{"formula": "amorphous Al54Hf26Si12Y8 oxide", "xc": "r²SCAN+rVV10", "remark": "a learned potential made the glass; this method failed its lab check; its conductivities tend to be low", "Allen-Feldman thermal conductivity (600 K) [W/(m K)]": 1.16}
{"formula": "C12H8MnN10", "sg": "P-1", "xc": "r²SCAN+rVV10", "energy above hull [meV/atom]": 323, "cohesive energy [eV/atom]": 5.12, "density [g/cm³]": 1.65}